Simulation summary

formula	symmetry	theory	result
In₇GeIrO₈	F-43m, #216	DFT (r2SCAN)	elastic tensor component C11 241 GPa; elastic tensor component C12 80.7 GPa; elastic tensor component C44 39.1 GPa
La₂Rh₂AuSi₃	Amm2, #38	DFT (r2SCAN)	elastic tensor component C44 66.0 GPa; elastic tensor component C55 74.7 GPa; elastic tensor component C66 89.8 GPa
TiTa₅Nb₄	C2/m, #12	DFT (r2SCAN)	elastic tensor component C46 -5.3 GPa
CaLaSn	I4/mmm	DFT (r2SCAN)	elastic tensor component C11 75.9 GPa; elastic tensor component C12 34.3 GPa; elastic tensor component C13 18.5 GPa; elastic tensor component C33 101 GPa; elastic tensor component C44 26.9 GPa; elastic tensor component C66 44.5 GPa